{"formula": "MgHg3TeSe3", "sg": "Cm", "xc": "PET-OMat-S (machine-learned potential)", "Hill-averaged shear modulus GH [GPa]": 13.92, "Young's modulus E in the Hill approximation [GPa]": 37.32, "Poisson's ratio from the Hill-averaged bulk and shear moduli": 0.340, "isotropic aggregate VP [km s⁻¹]": 2.959, "shear sound speed (polycrystalline) [km s⁻¹]": 1.456, "elastic Debye temperature θD [K]": 154.4}
{"formula": "ordered W0.5Mo0.5Pd2", "sg": "P4/mmm", "xc": "r2SCAN", "remark": "metallic, and in good metals electrons carry most of the heat", "Pugh's ratio B/G": 2.36, "longitudinal speed of sound [km s⁻¹]": 5.17, "shear wave velocity [km s⁻¹]": 2.69, "average elastic wave velocity vm [km s⁻¹]": 3.01, "T_Debye [K]": 363, "theoretical minimum κL [W/mK]": 0.97}
{"formula": "WC-type MoP(10-11) on SiO2(101) (P4_12_12)", "xc": "r2SCAN+rVV10", "shortest interatomic distance across the interface [Å]": 2.04, "interface dipole [eV]": -3.32}
{"formula": "Ti12AgZn3", "sg": "P4/mmm", "case": "Ga replacing Zn (site 1 of 2), 1 out of 6", "xc": "r2SCAN", "energy of substitution [eV]": -1.05}